First-principles data

crystal  space group  theory  remark  net magnetic moment [μB per formula unit]
DyCd  Pm-3m  PBEsol+SOC  other calculations of this phase find no net moment  4.58
Ca2Fe2O5  Pnma  PBE+U  in its own antiferromagnetic order  0.00
ScMn31Si8B12  Pm, No. 6  r2SCAN  the magnetic order is undecided  84.74
Sr2ScTiO6  C2/m, No. 12  r2SCAN  -  1.0
CaTi2Bi2O  P4/mmm, No. 123  r2SCAN  -  0.00
LaPd2VO6  P42/mcm  r2SCAN  -  0.00
YbPtGa2  Cmcm, No. 63  PBE  -  0.00
InS  R-3m, No. 166  r2SCAN  -  0.00
MnRhCoAl  F-43m  HSE06  other calculations of this phase find no net moment  4.99
WCoPt2  P4/mmm, No. 123  r2SCAN  not the ground state  2.20
CsBeF3  Pnma, No. 62  r2SCAN+rVV10  -  0.00
Ca2Cu17  R-3m, No. 166  r2SCAN  -  0.00
Co2FeGa  Fm-3m, No. 225  HSEsol  -  5.46
SrFeCr2O8  P-3m1, No. 164  PBEsol  another spin order may be lower  4.00
Ca2ScRuO6  P1, No. 1  r2SCAN  -  0.00
Ni7Pd2  P-62m, No. 189  WC  another spin order may be lower  5.20